Tl2NbV5O16 [P-1] | r2SCAN | density: 4.63 g/cm³ | energy above competing phases: 22 meV/atom | cohesive energy: 5.69 eV/atom
MgAuBi [F-43m, #216] | r2SCAN+rVV10 | density: 9.87 g/cm³ | energy above competing phases: 62 meV/atom | cohesive energy: 3.05 eV/atom | states at Fermi level: 0.19 per eV per atom
Hf3Ni7Si4 [C2/m, #12], (112) facet | r2SCAN | adsorption energy of whole H2S in r2SCAN: -0.99 eV
ordered Ta0.5Nb0.5Zn2Tl [P4/mmm, #123], 2/2 superlattice | PBEsol+DMFT | largest lasting moment of a d shell in the paramagnet: 0.083 μB | largest instantaneous moment of a d shell: 1.759 μB | mass enhancement of the quasiparticles: 1.061